Simulation summary

## tetragonal Ba2Ag4AuGa3 (P-4m2)
r2SCAN results
imaginary part of the interband dielectric function at 0.5 eV: 77
imaginary part of the interband dielectric function at 0.75 eV: 56
imaginary part of the interband dielectric function at 1 eV: 33
imaginary part of the interband dielectric function at 1.25 eV: 23
imaginary part of the interband dielectric function at 1.5 eV: 18
imaginary part of the interband dielectric function at 2 eV: 14

## rhombohedral NaNdO2 (R-3m)
HSE06 results
remark: 4f levels left out
theoretical band gap: 5.6 eV

## BaCu2Se2 (Fddd)
r2SCAN results
average Bader volume per Ba atom: 27.6 Å^3
average Bader volume per Cu atom: 14.7 Å^3
average Bader volume per Se atom: 28.3 Å^3

## monoclinic ZrO2, Mg–Mg defect pair (Mg_Zr–Mg_Zr)
r2SCAN results
remark: the host may rearrange around Mg_Zr–Mg_Zr(0)
binding energy E_b (isolated defects minus complex) for (Mg_Zr–Mg_Zr)^{0} from Mg_Zr^{0} + Mg_Zr^{0}: 1.21 eV

## Rb3KCa2Pb2 (Pm)
PET-MAD-S 1.6 (machine-learned potential) results
average volume per atom: 52 Å3/atom

## CdUO4 (R-3m)
r2SCAN results
convex hull distance ΔE_hull: 17 meV atom⁻¹
cohesive energy: 5.62 eV per atom
ρ: 9.12 g/cm³
formation energy with SOC: -2.674 eV per atom

## 4H-ZnS (P63mc)
r²SCAN with HSE06 band edges results
p-type pinning level above the valence band edge: -0.36 eV
n-type Fermi-level limit below the conduction band edge: 0.17 eV

## orthorhombic Ni4AlGe (Pmc21)
r2SCAN results
compression modulus: 192 GPa

## triclinic FeGa2Se3S (P1)
r2SCAN results
elastic modulus c45: 0.1 GPa
elastic modulus c46: -0.1 GPa
elastic modulus c56: 0.4 GPa

## BiOI monolayer/Ni(100) interface
r²SCAN+rVV10 with HSE06 band edges results
remark: this method failed a lab check: a barrier's change between two contacts, against spectra
hole Schottky barrier: 2.52 eV

## Mg3NF3(100)/CsHgF3(100) stack
r²SCAN+rVV10 results
ideal work of separation: 1.37 J/m2
shortest nearest-neighbour distance across the interface: 1.95 Å
dipole potential step across the interface: 0.29 eV

## monoclinic V2(PO4)3 (P21/c)
r²SCAN+U shifted to the HSE06 gap results
refractive index n (λ → ∞): 2.14
high-frequency dielectric constant ε_∞: 4.56
refractive index at a wavelength of 589 nm: 2.54
Δn (long-wavelength limit): 0.042
Δn(589 nm): 0.200
absorption threshold for vertical transitions at α = 1 μm⁻¹: 2.04 eV

## Co3Be5 (Im-3m), (110) surface
r2SCAN results
r2SCAN molecular adsorption energy of H2O: -0.71 eV

## monoclinic LaAs2P3 (P21/m), conduction electrons
HSE06 + SOC results
900 K Seebeck coefficient when doped to 1e+19 carriers per cubic centimeter: -24 μV/K
900 K Seebeck coefficient when doped to 1e+20 carriers per cubic centimeter: -132 μV/K
900 K Seebeck coefficient when doped to 1e+21 carriers per cubic centimeter: -78 μV/K

## tetragonal RbNiN2 (P4/mmm), spin-orbit: if heavy
r²SCAN with the coupling to phonons results
Sommerfeld constant from r2SCAN with any spin-orbit coupling correction included: 3.21 mJ/(mol K²)

## hexagonal La5RuPb3 (P63/mcm)
r2SCAN results
average Bader volume per La atom: 26.2 Å^3
average Bader volume per Ru atom: 28.5 Å^3
average Bader volume per Pb atom: 44.5 Å^3

## NbS1.5Se1.5 (P21/m), random substitutional alloy
r²SCAN+rVV10 results
mixing enthalpy: 10.5 meV atom⁻¹
alloy interaction parameter: 0.056 eV per shared site
ρ: 5.29 g/cm³
volume expansion relative to Vegard's rule: 0.5 %

## LiAlSi2O6 (C2/c), P on Si's site, in the growth that favours it most
r²SCAN with HSE06 band edges results
E_form (E_F at midgap): 0.43 eV

## Fd-3m LaRh2(111) on R-3m GaGeTe(0001)
r²SCAN+rVV10 results
remark: this method failed a lab check: work of separation
ideal work of separation: 1.20 J/m2

## Ga2TiO5 (Cmcm), (023) surface
r2SCAN results
γ_surf: 1.0 J/m2

## monoclinic LaAuSi3 (P2/m)
r2SCAN results
worst-axis ρ_0λ: 68.7 ×10⁻¹⁶ Ω m²

## tetragonal Sr2Mn2OSe2F2 (I4/mmm)
r2SCAN results
average Bader volume per Sr atom: 17.2 Å^3
average Bader volume per Mn atom: 11.1 Å^3
average Bader volume per O atom: 13.6 Å^3
average Bader volume per Se atom: 31.6 Å^3
average Bader volume per F atom: 14.0 Å^3

## tetragonal Ba2InBi2 (P4/mbm)
r²SCAN+rVV10 results
absolute value of the nuclear quadrupole coupling constant of indium: 186 MHz
frequency of the uppermost In NQR line: 31.0 MHz
EFG tensor eigenvalue V_zz for Bi: 73.7 ×10²¹ V/m²
electric field gradient asymmetry η at the bismuth nucleus: 0.95
absolute value of the nuclear quadrupole coupling constant of bismuth: 752 MHz
frequency of the uppermost Bi NQR line: 116 MHz

## tetragonal Rb3KNa4S4 (I4mm)
r2SCAN results
reciprocal of the direction-averaged inverse hole effective mass: 1.470 mₑ
Γ-point frequency of the computational cell's topmost phonon branch: 236.7 1/cm
alloy formation enthalpy from the P4/nmm parent compounds KNaS and RbNaS: 2.482 meV atom⁻¹